## TiNb3Ga4 (Pmn21)
r²SCAN results
volume of the unit cell (16 atoms): 258.9 Å³

## AlGaOS3Zn (P1)
HSE06 results
conventional cell volume (Z = 1): 132.5 Å³

## CuIrMg4 (P4/mmm)
r2SCAN+rVV10 results
unit cell volume (6 atoms): 119.1 Å³

## KLi2SbSe4 (I-42m)
PBEsol results
volume of the conventional unit cell: 425.1 Å³
number of atoms in the cell: 16
volume per atom: 26.57 Å³

## B6N5Sb (Amm2)
GFN1-xTB (tight binding) results
volume of the unit cell: 249.3 Å³
number of formula units Z: 2

## HfMnPd6 (P4/mmm)
LDA results
unit-cell volume: 115.8 Å³
number of atoms in the cell: 8

## InLiO (P4/mmm)
PBEsol results
unit-cell volume: 39.66 Å³
number of formula units Z: 1

## Li2AuSn (F-43m)
PET-OMat-S (machine-learned potential) results
unit cell volume (Z = 4): 279.1 Å³

## Cl8InNa2Np (P-1)
r2SCAN+rVV10 results
unit cell volume (Z = 1): 318.4 Å³
volume per atom: 26.53 Å³

## Bi2ClNaOS2 (P4/nmm)
r2SCAN+rVV10 results
cell volume (14 atoms): 304.6 Å³

## WMoNbO9 (P4mm)
SevenNet-0 (machine-learned potential) results
cell volume V: 179.6 Å³
number of atoms in the cell: 12
volume per atom: 14.97 Å³

## KTaSe3 (Pna21)
r²SCAN results
unit-cell volume: 569.4 Å³
number of formula units Z: 4